Compound  Functional  Result
P-6m2 TaN(10-11) on F-43m ZnS(110)  r2SCAN+rVV10  minimum atom–atom distance between film and substrate 2.37 angstrom; interfacial dipole shift -0.216 eV
Fd-3m ZnGa2O4(100) on F-43m ZnTe(100), coincidence cell 2  r2SCAN+rVV10  minimum atom–atom distance between film and substrate 1.98 angstrom; interfacial dipole shift 0.899 eV
P4/mbm YB4(100) on P-6m2 InSe(0001)  r2SCAN+rVV10  minimum atom–atom distance between film and substrate 1.98 angstrom; interfacial dipole shift -1.54 eV
P-6m2 MoC(11-20) on P63/mmc LiNbO2(0001)  r2SCAN+rVV10  minimum atom–atom distance between film and substrate 2.26 angstrom; interfacial dipole shift 2.93 eV
Fm-3m Cu(111) on C2/m In2Ge2O7(010)  r2SCAN+rVV10  minimum atom–atom distance between film and substrate 2.03 angstrom; interfacial dipole shift -0.145 eV
I41/amd Sn(100) on Pmc21 AlInN2(100) [wurtzite (11-20)]  r2SCAN+rVV10  minimum atom–atom distance between film and substrate 2.19 angstrom; interfacial dipole shift 0.615 eV
P41212 SiO2(100) on P-4m2 Ga2AsP(100) [zincblende (110)]  r2SCAN+rVV10  minimum atom–atom distance between film and substrate 1.66 angstrom
P-31m Ta2N(10-10) on Pm-3m K3OI(110)  r2SCAN+rVV10  minimum atom–atom distance between film and substrate 1.83 angstrom; interfacial dipole shift 4.54 eV
Pm-3m TiRu(100) on Pmn21 Cu2CdSiS4(010)  r2SCAN+rVV10  minimum atom–atom distance between film and substrate 2.38 angstrom; interfacial dipole shift -1.13 eV
P63/mmc AuSn(10-10) on R3m InSe(0001)  r2SCAN+rVV10  minimum atom–atom distance between film and substrate 2.97 angstrom; interfacial dipole shift -0.0268 eV
Pm-3m MgPd(111) on Fm-3m K2Te(111)  r2SCAN+rVV10  minimum atom–atom distance between film and substrate 2.67 angstrom; interfacial dipole shift 2.91 eV
Fm-3m Pt(110) on Pm-3m Ca3BiN(110)  r2SCAN+rVV10  minimum atom–atom distance between film and substrate 2.17 angstrom